Computed values

At the r2SCAN level, tetragonal CoSn₂ (I4/mcm) shows a ratio of the second-largest to the largest principal plasma energy of 1, a planar-surface α_s of 43 %, a visible light transmission (VLT) at 10 nm film thickness of 21 %, a −Re(ε)/Im(ε) at a wavelength of 633 nm of 0.00, an optical reflectivity at a wavelength of 633 nm of 53 % and a polarization-dependent reflectance difference (633 nm) of 4 points.
According to r2SCAN, monoclinic Ag₅Al₃ (C2/m) has a ratio of the second-largest to the largest principal plasma energy of 0.95, a planar-surface α_s of 26 %, a visible light transmission (VLT) at 10 nm film thickness of 19 %, a −Re(ε)/Im(ε) at a wavelength of 633 nm of 0.66, an optical reflectivity at a wavelength of 633 nm of 71 % and a polarization-dependent reflectance difference (633 nm) of 5 points.
According to r2SCAN, Hf5TaFe6 (Cmmm) has a ratio of the second-largest to the largest principal plasma energy of 0.97, a planar-surface α_s of 46 %, a visible light transmission (VLT) at 10 nm film thickness of 21.7 %, a −Re(ε)/Im(ε) at a wavelength of 555 nm of 0.00, an optical reflectivity at a wavelength of 555 nm of 49 % and a polarization-dependent reflectance difference (555 nm) of 0 points.
At the r2SCAN level, Nd3CuO (Cmcm) shows a ratio of the second-largest to the largest principal plasma energy of 1, a planar-surface α_s of 43 %, a visible light transmission (VLT) at 10 nm film thickness of 34 %, a −Re(ε)/Im(ε) at a wavelength of 633 nm of 0.26, an optical reflectivity at a wavelength of 633 nm of 56 % and a polarization-dependent reflectance difference (633 nm) of 7 points.
At the r2SCAN level, orthorhombic Pt₅Cu₂Sn (Pbam) shows a ratio of the second-largest to the largest principal plasma energy of 0.92, a planar-surface α_s of 32 %, a visible light transmission (VLT) at 10 nm film thickness of 23 %, a −Re(ε)/Im(ε) at a wavelength of 633 nm of 0.59, an optical reflectivity at a wavelength of 633 nm of 68 % and a polarization-dependent reflectance difference (633 nm) of 5 points.
At the r2SCAN level, trigonal Ba₅C₂₄F₈ (P3) shows a ratio of the second-largest to the largest principal plasma energy of 1, a planar-surface α_s of 72 %, a −Re(ε)/Im(ε) at a wavelength of 555 nm of 0.00, an optical reflectivity at a wavelength of 555 nm of 10 % and a polarization-dependent reflectance difference (555 nm) of 8 points.
At the r2SCAN level, Zr4GaC2 (Cmcm) shows a ratio of the second-largest to the largest principal plasma energy of 0.69, a planar-surface α_s of 52 %, a visible light transmission (VLT) at 10 nm film thickness of 31 %, a −Re(ε)/Im(ε) at a wavelength of 633 nm of 0.00, an optical reflectivity at a wavelength of 633 nm of 43 % and a polarization-dependent reflectance difference (633 nm) of 8 points.